First-principles data

Within r2SCAN+U, F8 Fe1 Na2 Tc1 (Cmmm) is found to have an energy above the hull (EAH) of 38 meV per atom and a density ρ of 3.58 g/cm3.
Within r2SCAN with HSE06 band edges, HfC on β-Ga2O3(001) (remark: this method failed its lab check) is found to have an electron Schottky barrier of -0.09 eV and a hole Schottky barrier of 4.28 eV.
InAl5Sb6 (R3) was studied in DFT-r2SCAN, where its C33 equals 114.1 GPa, its C44 equals 24.25 GPa, its VRH Poisson's ratio equals 0.264, its calculated Vickers hardness (empirical relation) equals 4.524 GPa, its longitudinal sound speed in the polycrystalline material equals 4.577 km s⁻¹ and its transverse acoustic velocity vT in polycrystalline form equals 2.591 km s⁻¹.
Ag1 Ba2 Sn6 (P3̄m1) was studied in DFT-r2SCAN, where its volume-specific absorption cross-section σ_abs/V of a small sphere in H₂O (400–700 nm) equals 13 μm²/μm³ and its volume-specific absorption cross-section σ_abs/V of a small sphere in H₂O (700–1350 nm) equals 4.4 μm²/μm³.
Within DFT-r2SCAN, Ba2 Cu1 F6 (C2/m) is found to have an electron density-of-states effective mass of 17 mₑ, an effective DOS Nc (T = 300 K) of 1.8e+21 cm⁻³, an energy separation to the next conduction band of the same spin of 4.15 eV, a hole effective mass mh* of 12 mₑ, a mdh* of 15 mₑ and a NV (300 K) of 1.4e+21 cm⁻³.
Cs1 F5 Rh1 (Imma) was studied in DFT-r2SCAN, where its avg. Bader vol. (Cs) equals 33.8 Å³, its avg. Bader vol. (Rh) equals 10.8 Å³ and its avg. Bader vol. (F) equals 15.7 Å³.
Within r2SCAN+rVV10, Hg1 Mg3 Se4 (Pmn2₁) (at 300 kelvin) is found to have a size of cubic forces relative to harmonic forces in per cent for classical thermal motion of 25, a 4ph percentage of the scattering rate of heat-carrying modes of 22 and a percentage contribution of tunneling to thermal conductivity of 6.
O7 Ta2 Th1 (C2/m) (at 300 kelvin) was studied in DFT-r2SCAN, where its phonon frequency at which cumulative κ_lat reaches 50% of the total equals 71 1/cm and its phonon frequency at which cumulative κ_lat reaches 90% of the total equals 388 1/cm.
amorphous ZrO₂ covered by largely disordered SrTi was studied in DFT-r2SCAN (remark: a learned potential made the glass; this method failed its lab check), where its EWF equals 3.590 eV.
A helium interstitial in Al5 Ge1 (Cmmm) was studied in DFT-r2SCAN, where its partial atomic volume of a single added He atom equals 26.1 Å³ and its change in total cell magnetisation on addition of one helium atom equals 0.00 Bohr magnetons.
Within DFT-r2SCAN, Ag3 La1 Si2 (C2/m) is found to have a La 5d partial density of states at the Fermi level per eV per La atom of 0.38, a La 4f partial density of states at the Fermi level per eV per La atom of 0.071, an Ag 4d partial density of states at the Fermi level per eV per Ag atom of 0.058 and a Si 3p partial density of states at the Fermi level per eV per Si atom of 0.36.
C₁₈H₁₇BrO₄ (P1̄) was studied in r2SCAN+rVV10, where its effective mass mn* for electrons 4° away from the a axis equals 1.5 mₑ and its conduction-band effective mass at 13° to the b direction equals 8.8 mₑ.